{"compound": "yttrium tungsten nitride (YWN3)", "space_group": "P21/m, #11", "method": "r²SCAN", "electron polaron coupling constant α": 1.18, "electron polaron stabilization energy [meV]": 84, "electron polaron effective mass [m₀]": 0.80, "averaged LO-phonon energy ELO [meV]": 71}
{"compound": "Ga3O14SbSi2Sr3", "space_group": "P321, #150", "method": "r²SCAN", "electron polaron coupling constant α": 2.97, "electron polaron stabilization energy [meV]": 144, "electron polaron effective mass [m₀]": 0.82, "hole–LO-phonon Fröhlich coupling αh": 11.5, "averaged LO-phonon energy ELO [meV]": 46}